Calculated properties

When BaBeGe2S6 [No. 5] is calculated with r2SCANh, the volume is 22.8 Å³/atom.
We ran r2SCAN on CeAu4Si12 [No. 204] and found that its formation energy is -0.11 eV/atom.
When KAuI3 [C2/m] is calculated with r2SCAN+rVV10, the magnetic moment is 0.00 μB/atom.
When KSrCl3 [No. 148] is calculated with r2SCAN+rVV10, the density is 2.35 g/cm³, the energy above competing phases is 56 meV/atom and the cohesive energy is 3.99 eV/atom.
We ran r2SCAN on Ru3Al2 [No. 139] (remark: the magnetic order is undecided) and found that its largest atomic moment is 0.28 μB, its magnetisation is 0.00 T, its size of the spin polarisation at Fermi level is 0.0 % and its lead of parallel spins over the best other order is -2 meV per magnetic atom.
When Ba2NF [No. 166] (gap: own, wavelength: 589, thickness: 500) is calculated with r2SCAN+rVV10, the computed height of the onset of absorption above the band gap is 0.23 eV, the computed Kane energy of the transition across the least direct gap is 0.05 eV, the refractive index at 589 nm is 2.53 and the birefringence at 589 nm is 0.135.
We ran PBE on L12 TiPd3 [No. 221] (at the lattice parameters of TiZn3) and found that its mean Fermi velocity is 2.404 10⁵ m/s.
When TiNbB [P3m1] (on the lattice of TiNbC) is calculated with PBEsol, the density of states within about 0.2 eV of the Fermi level is 0.705 states/eV per atom, the mean Fermi velocity is 2.733 10⁵ m/s, the Drude plasma energy (mean over directions) is 3.572 eV, the Drude plasma energy (in the basal plane) is 4.045 eV, the resistivity times mean free path, ρλ (mean over directions) is 11.91 10⁻¹⁶ Ω m² and the resistivity times mean free path, ρλ (in the basal plane) is 9.477 10⁻¹⁶ Ω m².
We ran PBEsol on AgMo3 [No. 123] and found that its elastic constant C13 is 186.4 GPa, its elastic constant C33 is 244.3 GPa, its elastic constant C44 is 102.4 GPa, its Poisson's ratio (Hill average) is 0.356, its longitudinal speed of sound in a polycrystal is 5.346 km/s and its transverse speed of sound in a polycrystal is 2.529 km/s.
When BN [F-43m] (+1% biaxial strain in the (111) plane) is calculated with HSE06@PBE, the computed band gap is 5.81 eV. Experimentally, unstrained BN (zinc blende, F-43m) has a band gap of 6.1 eV (indirect).
We ran r2SCAN on TlCuMgSe2 [No. 119] and found that its magnetic moment is 0.00 μB/atom.
When LiCuH2 [No. 166] is calculated with r2SCAN, the magnetic moment is 0.00 μB/atom.
When L21 NbNi2Al (110) (4.2 Å thick) is calculated with LDA, the density of states within about 0.2 eV of the Fermi level is 0.806 states/eV per atom.
When LiHF2 [R-3m] is calculated with r2SCAN, the magnetic moment is 0.00 μB/atom.
We ran PET-OMAD-S (machine-learned potential) on CaF2-type NiSi2 (sheared by +3% between the [001] and [110] axes) and found that its lowest optical phonon at the zone centre (negative if imaginary) is 300.9 cm⁻¹.
When MgCrO4·5H2O [P-1] is calculated with a symmetry test for polarity (on r2SCAN+rVV10's structure), the ideal switching field is 0.0 MV/cm.
We ran r2SCAN on ScNbBe2Si2 [No. 187] (spin-restricted) and found that its bulk modulus is 135 GPa.
We ran r2SCAN on zircon-type HfSiO4 and found that its density is 6.95 g/cm³, its energy above competing phases is -40 meV/atom and its cohesive energy is 7.18 eV/atom. Measurements on it find a density of 7 g/cm³ (tetragonal, 298 K).
We ran r2SCAN on LuCuZnAl [F-43m] and found that its density is 8.44 g/cm³, its energy above competing phases is 65 meV/atom, its cohesive energy is 3.70 eV/atom and its states at Fermi level is 0.25 per eV per atom.
When C15 ZrV2 [No. 227] (at the lattice parameters of ZrMo2) is calculated with PBE, the density of states within about 0.2 eV of the Fermi level is 2.477 states/eV per atom.
We ran PBEsol on wurtzite ZnTe [P63mc] and found that its hole mass (harmonic mean over directions) is 0.225 m_e, its shear modulus (Hill average) is 23.72 GPa, its Young's modulus (Hill average) is 61.51 GPa, its elastic constant C11 is 84.55 GPa and its elastic constant C12 is 37.65 GPa. In the lab, ZnTe (F-43m) shows a shear modulus of 23.5 GPa and a Young's modulus of 61.1 GPa. In the lab, ZnTe (phase not stated) shows a hole mass of 0.6 m_e (directional geometric average mass).
When CsCl-type CaCd is calculated with PBEsol, the density is 4.728 g/cm³, the mean distance to the nearest neighbour is 3.264 Å, the lattice constant a is 3.769 Å and the mean distance from the Cd site to its 8 nearest neighbours is 3.264 Å. Experimentally, it has a = 3.83 Å (bcc).
We ran r2SCAN on NaInSe2 [R-3m] (at 4 GPa) and found that its computed band gap is 1.53 eV.
When ZrIBr [No. 166] is calculated with PBE, the density is 5.12 g/cm³, the energy above competing phases is 35 meV/atom and the cohesive energy is 4.04 eV/atom.
When Ga2ScN3 [No. 119] is calculated with LDA, the hole mass (harmonic mean over directions) is 0.950 m_e.
We ran r2SCAN on Hf2TiCN2 [No. 164] and found that its density of states within about 0.2 eV of the Fermi level is 0.334 states/eV per atom, its shear modulus (Hill average) is 188.8 GPa, its Young's modulus (Hill average) is 458.2 GPa, its elastic constant C11 is 513.8 GPa, its elastic constant C12 is 137.8 GPa and its elastic constant C13 is 149.2 GPa.
When fluorite CdF2 [Fm-3m] (+0.75% biaxial strain in the (001) plane) is calculated with PET-OMat-S (machine-learned potential), the energy relative to the unstrained cell is 0.799 meV/atom and the mean in-plane stress, positive in tension is 1.229 GPa.
We ran r2SCAN+U on MnClF2 [No. 127] and found that its density is 3.09 g/cm³, its energy above competing phases is 71 meV/atom and its states at Fermi level is 0.15 per eV per atom.
We ran PBE on TaMo4 (010) [No. 69] (8.9 Å thick) and found that its density of states within about 0.2 eV of the Fermi level is 0.894 states/eV per atom.
When CsKMnH6 (110) [No. 216] (6.0 Å thick) is calculated with PBE (remark: doubtful: it includes the strain energy of another functional's geometry), the surface energy is 0.14 J/m2.
We ran r2SCAN+rVV10 on Rb6AsI3 [R-3c] and found that its density is 3.41 g/cm³ and its cohesive energy is 2.36 eV/atom.
When MnCu [No. 62] is calculated with r2SCAN, the density is 7.62 g/cm³, the cohesive energy is 3.62 eV/atom and the states at Fermi level is 0.38 per eV per atom.